DFT results

formula  theory  shortest distance across [Å]  interface dipole [eV]
Ti2N(110) (P42/mnm) grown on Er2O2Se(01-11) (P-3m1)  r²SCAN+rVV10  2.02  0.77
Fe3Al2Si4(010) (Cmcm) grown on CdS(110) (F-43m)  r²SCAN+rVV10  2.26  -0.43
PdTe2(0001) (P-3m1) grown on PtS(101) (P42/mmc)  r²SCAN+rVV10  2.59  -0.420
TmAu(110) (Pm-3m) grown on GaGeTe(0001) (R-3m)  r²SCAN+rVV10  2.91  -0.58
Pbcn Mo2C(010) on P42/mnm ZnF2(100)  r²SCAN+rVV10  1.99  -1.51
Ti3AlN(100) (Pm-3m) grown on Rb2PtS2(001) (Immm)  r²SCAN+rVV10  3.04  1.95
Au(111) (Fm-3m) grown on TlAgTe(001) (Pnma)  r²SCAN+rVV10  2.83  1.23
Al(110) (Fm-3m) grown on CaB2O4(001) (Pbcn)  r²SCAN+rVV10  1.86  1.81
Pm-3m VRh3(100) on F-43m AlAs(100)  r²SCAN+rVV10  2.47  -0.96
RhSi(110) (P213) grown on InGaP2(112) (P-4m2) [zincblende (110)]  r²SCAN+rVV10  2.21  0.468
MgSc2S4(100) (Fd-3m) grown on Si3Ge(110) (P-4m2) [diamond structure (100)], coincidence cell 2  r²SCAN+rVV10  2.25  1.46
Ag(110) (Fm-3m) grown on CaZrO3(010) (Pnma), coincidence cell 4  r²SCAN+rVV10  2.27  0.810
TaAs(001) (I41md) grown on SiO2(001) (P41212)  r²SCAN+rVV10  2.14  -1.79
Pd(110) (Fm-3m) grown on Ag2GeO3(001) (P212121)  r²SCAN+rVV10  2.19  -1.33
FeRh(100) (Pm-3m) grown on GaN(100) (F-43m)  r²SCAN+rVV10  1.90  -3.58
FeNi3(100) (Pm-3m) grown on MgSc2S4(100) (Fd-3m)  r²SCAN+rVV10  2.18  -0.453